Calculated properties

zirconium vanadium carbide (Zr2VC3) (space group P4/mmm, #123)
functional: PET-OMat-S (machine-learned potential)
volume of the unit cell (Z = 2): 141.6 Å³

omega-titanium
functional: HSE12s
unit cell volume (3 atoms): 50.77 Å³

InB5N4P2 (space group Cm, #8)
functional: rev-vdW-DF2
conventional cell volume: 294.0 Å³
number of formula units Z: 2

molybdenum tungsten iron sulfide (MoW5Fe2S8) (space group P1, #1)
functional: DFT-r2SCAN
cell volume: 272.6 Å³
number of formula units Z: 1

cesium manganese chloride (Cs4Mn3Cl10) (space group I4/mmm, #139)
functional: r2SCAN+U+rVV10
volume of the unit cell (34 atoms): 965.3 Å³

ScZrGa intermetallic (space group I4mm, #107)
functional: DFT-PBEsol
conventional cell volume (6 atoms): 119.3 Å³

niobium molybdenum carbide (Nb5MoC6) (space group P-62m, #189)
functional: SevenNet-l3i5 (machine-learned potential)
unit cell volume (Z = 1): 140.0 Å³

CsPbIBr2 (space group P4/mbm)
functional: DFT-r2SCAN
conventional cell volume (10 atoms): 429.4 Å³

ordered Sn0.2Si0.8C (space group P3m1, #156)
functional: PET-OMAD-S (machine-learned potential)
cell volume V (10 atoms): 114.0 Å³

platinum nickel oxide (Pt3NiO8) (space group R-3m, #166)
functional: r2SCAN+rVV10
unit cell volume (hexagonal axes, Z = 3): 407.7 Å³
volume per atom: 11.33 Å³

Sr2RuZn6 (space group P-3m1)
functional: DFT-r2SCAN
volume of the conventional unit cell: 178.7 Å³
number of formula units Z: 1

C18H16FNO2S2 (space group P-1)
functional: r2SCAN+rVV10
unit cell volume (Z = 2): 790.4 Å³
volume per atom: 9.880 Å³

tantalum nickel iridium selenide (Ta2Ni5Ir2Se) (space group I4/mmm, #139)
functional: r2SCAN+rVV10
unit-cell volume (Z = 4): 558.8 Å³

Fe3GaSi2 (space group P6/mmm)
functional: DFT (LDA)
volume of the conventional unit cell: 76.07 Å³
number of atoms in the cell: 6

Cu3Mg(OH)6Cl2 (space group P-3m1)
functional: HSE06+D3
volume of the conventional unit cell: 188.8 Å³
number of atoms in the cell: 18

mercury aluminum oxide (HgAlO2) (space group R-3m, #166)
functional: CHGNet 0.3.0 (machine-learned potential)
unit cell volume (hexagonal axes): 141.6 Å³
number of atoms in the cell: 12

Zr6Mo intermetallic (space group R-3, #148)
functional: DFT-PBEsol
volume of the conventional unit cell (hexagonal axes): 439.5 Å³
number of atoms in the cell: 21

OsSe2 (osmium diselenide) (space group Pa-3, #205)
functional: DFT-r2SCAN
unit cell volume (12 atoms): 213.4 Å³

SrH4N2 (space group I41/amd, #141)
functional: PET-MAD-S 1.6 (machine-learned potential)
unit cell volume (28 atoms): 325.3 Å³

calcium thorium iodide (CaThI6) (space group P-31c, #163)
functional: r2SCAN+rVV10
volume of the unit cell (Z = 2): 692.8 Å³

Al4Sc2As5Se (space group C2, #5)
functional: SOGGA
unit cell volume: 452.2 Å³
number of formula units Z: 2

Sr4O6S2 (space group P1, #1)
functional: DFT-r2SCAN
cell volume (72 atoms): 1298 Å³

ordered AuN2Te0.5Se0.5 (space group P1, #1)
functional: PET-OMat-S+D3(BJ) (machine-learned potential)
remark: doubtful: it relaxed to a cell whose proportions differ from the given one's by over 8%
unit cell volume (8 atoms): 201.4 Å³
volume per atom: 25.17 Å³

ordered In0.8Ga0.2Sb (space group Imm2, #44)
functional: PET-OMat-S (machine-learned potential)
volume of the conventional unit cell: 703.4 Å³
number of atoms in the cell: 20